Simulation summary

amorphous Ti0.5Y0.5O1.07N0.46 gate dielectric on Ge | r2SCAN (remark: a learned potential made the glass; this method failed its lab check) | insulator mass density ρ: 4.408 g cm⁻³ | insulator's high-frequency relative permittivity ε∞: 5.058